rock salt ErS | r2SCAN (remark: not the ground state) | unit cell volume: 168.5 Å³ | number of atoms in the cell: 8 | volume per atom: 21.06 Å³
HfRb2Cl4Br2 (space group No. 87) | LDA | unit cell volume: 494.5 Å³ | number of formula units Z: 2
AcRbS2 (space group No. 186) | HSE06 | unit cell volume: 266.2 Å³ | number of formula units Z: 2
WC-type RuB | HSE06 | unit cell volume: 19.74 Å³ | number of atoms in the cell: 2
AlIn3Sb4 (space group No. 115) | PET-OMAD-S (machine-learned potential) | unit cell volume (8 atoms): 264.9 Å³
HgTe (space group No. 154) | r2SCAN+rVV10 | unit cell volume (Z = 3): 185.0 Å³ | volume per atom: 30.84 Å³
CaPbHfNbO6 (space group P4/nmm) | r2SCAN | unit cell volume: 267.7 Å³ | number of atoms in the cell: 20
Rb2Pb2O3 (space group I213) | HSE06 | unit cell volume (28 atoms): 688.5 Å³ | volume per atom: 24.59 Å³